Simulation summary

When C2 Cr1 K1 O6 [R-3] is calculated with r2SCAN+U, the m*_DOS (electrons) is 7.5 m_e, the CB effective density of states at 300 K is 5.1e+20 per cm³, the CB1–CB2 separation within the CBM spin channel is 0.33 eV, the energy offset to the CBM of the other spin channel is 0.69 eV, the hole effective mass is 6.2 m_e and the m_h* (DOS) is 13 m_e. We ran r2SCAN+U on sodium iron double molybdate [C2/c] (at 300 K) and found that its median phonon group velocity (heat-carrying modes) is 2.0 km s⁻¹. When Nb2CS MAX phase [P63/mmc] is calculated with r2SCAN, the closest Nb–C contact distance is 2.21 Å and the closest Nb–S contact distance is 2.63 Å. We ran r2SCAN+rVV10 shifted to the HSE06 gap on K4I3Cl [Cmmm] and found that its direct absorption onset at α = 1 μm⁻¹ is 4.98 eV, its computed E_onset − E_g is 0.12 eV, its direct absorption onset at α = 10 μm⁻¹ is 6.11 eV, its direct absorption coefficient at 589 nm is 0.00 per μm and its ideal solar cell efficiency η (thickness L = 0.5 μm, direct absorption) is 0.0 %. We ran r2SCAN+rVV10 on Pd2PtSe6 [C2/m] and found that its elastic modulus c46 is 5.0 GPa. When the Ga2 La1 Mg5 (103) surface [Immm] is calculated with r2SCAN+rVV10, the surface energy is 1.0 J/m2. When Ag2 Cl8 K3 Mn1 [P-3m1] is calculated with r2SCAN+U+rVV10, the computed band gap E_g is 0.0 eV. When valence-band holes in C8 N8 Ni2 W1 [I4/mcm] is calculated with r2SCAN with spin–orbit coupling (remark: The undoped crystal's own electrons and holes change the coefficient by 10 μV/K or more up to 10¹⁸ per cm³ at 900 K, and the second set's often at heavier doping and lower temperature too. Those values hang on the gap, and on giving electrons and holes the same relaxation time. r2SCAN usually makes a gap too narrow), the S at carrier concentration 1e+18 cm⁻³ and T = 300 K is 552 μV/K, the S at carrier concentration 1e+19 cm⁻³ and T = 300 K is 355 μV/K and the S at carrier concentration 1e+20 cm⁻³ and T = 300 K is 169 μV/K. We ran r2SCAN on Al7 Ba2 Sn1 [P-4m2] and found that its bulk modulus K is 53 GPa. We ran r2SCAN and r2SCAN+rVV10 on NH4NaPO3F·H2O [Pc] (remark: signs depend on the cell's orientation) and found that its Pockels coefficient r42 is -1.21 pm/V, its Pockels coefficient r33 is 1.13 pm/V, its Pockels coefficient r23 is -1.12 pm/V, its Pockels coefficient r11 is -0.92 pm/V, its Pockels coefficient r31 is -0.74 pm/V and its Pockels coefficient r21 is 0.49 pm/V. When Ag1 Zn3 [Pmm2] is calculated with r2SCAN, the closest Zn–Zn contact distance is 2.69 Å and the closest Ag–Zn contact distance is 2.72 Å. We ran r2SCAN+rVV10 on As1 La6 P5 [C2/m] and found that its occupation n_5d per La atom is 1.9, its occupation n_4f per La atom is 0.2, its centre of gravity of the occupied La 4f states with respect to the Fermi energy is -1.14 eV, its occupation n_4s per As atom is 1.6, its centre of gravity of the occupied As 4s states with respect to the Fermi energy is -9.45 eV and its occupation n_4p per As atom is 3.9.